Computed values

DFT-PBEsol predicts that TaCaN2 (#166) has an ω_log of 23.3 meV, a clean-limit London penetration depth of 50 nm, a clean-limit coherence length of 41 nm, a relative spread of the superconducting gap Δk across the Fermi surface of 28 % and a twice the first moment of the Eliashberg function α²F(ω) of 1222 meV².

DFT-PBEsol predicts that AlZnLi2 (#216) has an ω_log of 23.2 meV and a twice the first moment of the Eliashberg function α²F(ω) of 266 meV².

DFT-PBEsol predicts that PdBiTe (#198) has an ω_log of 9.3 meV, a clean-limit London penetration depth of 63 nm, a clean-limit coherence length of 3101 nm and a twice the first moment of the Eliashberg function α²F(ω) of 53 meV².

DFT-PBEsol gives CuNb10Ti (#99) an ω_log of 13.6 meV, a clean-limit London penetration depth of 52 nm, a clean-limit coherence length of 15 nm, a relative spread of the superconducting gap Δk across the Fermi surface of 25 % and a twice the first moment of the Eliashberg function α²F(ω) of 360 meV².